Calculated properties

compound; space group; method; result
HgGeS; P3m1, no. 156; r²SCAN; "powder SHG coefficient 42.6 pm/V; max. d_SHG (all polarizations parallel) 62.0 pm/V; Miller coefficient 0.042 pm/V"
Cd2P3I; C2/c, no. 15; r²SCAN; "powder SHG coefficient 0.00 pm/V; max. d_SHG (all polarizations parallel) 0.00 pm/V"
La4Ga6O15; Ima2, no. 46; r²SCAN; "powder SHG coefficient 0.32 pm/V; max. d_SHG (all polarizations parallel) 0.62 pm/V; Miller coefficient 0.014 pm/V"
Ca3Ga2Ge4O14 (calcium gallogermanate); C2, no. 5; r²SCAN; "powder SHG coefficient 0.92 pm/V; max. d_SHG (all polarizations parallel) 1.44 pm/V; Miller coefficient 0.074 pm/V"
InS; P-6m2; r²SCAN; "powder SHG coefficient 18.3 pm/V; max. d_SHG (all polarizations parallel) 26.6 pm/V; Miller coefficient 0.127 pm/V"
La3AuGeS7; P63, no. 173; r²SCAN; "powder SHG coefficient 6.72 pm/V; max. d_SHG (all polarizations parallel) 7.91 pm/V; Miller coefficient 0.031 pm/V"
CsTlBr4 (cesium tetrabromothallate); P212121, no. 19; r²SCAN; "powder SHG coefficient 5.07 pm/V; max. d_SHG (all polarizations parallel) 6.93 pm/V; Miller coefficient 0.298 pm/V"
GaAlSe3; Cc, no. 9; r²SCAN; "powder SHG coefficient 29.7 pm/V; max. d_SHG (all polarizations parallel) 55.5 pm/V; Miller coefficient 0.201 pm/V"
YBi2ScO6; R3, no. 146; r²SCAN; "powder SHG coefficient 8.48 pm/V; max. d_SHG (all polarizations parallel) 10.9 pm/V; Miller coefficient 0.117 pm/V"
NaNbS6; Cc; r²SCAN; "powder SHG coefficient 7.00 pm/V; max. d_SHG (all polarizations parallel) 11.1 pm/V; Miller coefficient 0.060 pm/V"
Sr6Ta2O11; P1, no. 1; r²SCAN; "powder SHG coefficient 0.45 pm/V; max. d_SHG (all polarizations parallel) 0.80 pm/V; Miller coefficient 0.025 pm/V"
PbZrO3 (lead(II) zirconate); Cm, no. 8; r²SCAN; "powder SHG coefficient 3.31 pm/V; max. d_SHG (all polarizations parallel) 5.37 pm/V; Miller coefficient 0.036 pm/V"
BaGeSi3O9; P-6c2, no. 188; r²SCAN; "powder SHG coefficient 0.36 pm/V; max. d_SHG (all polarizations parallel) 0.53 pm/V; Miller coefficient 0.063 pm/V"
Sb2O(SO4)2; P41212, no. 92; r²SCAN; "powder SHG coefficient 0.00 pm/V; max. d_SHG (all polarizations parallel) 0.00 pm/V"
Zn3Se2S; Cc, no. 9; r²SCAN; "powder SHG coefficient 14.8 pm/V; max. d_SHG (all polarizations parallel) 20.3 pm/V; Miller coefficient 0.113 pm/V"
ordered CuIn0.5Al0.5SeS; C2, no. 5; r²SCAN; "powder SHG coefficient 22.4 pm/V; max. d_SHG (all polarizations parallel) 39.6 pm/V; Miller coefficient 0.076 pm/V"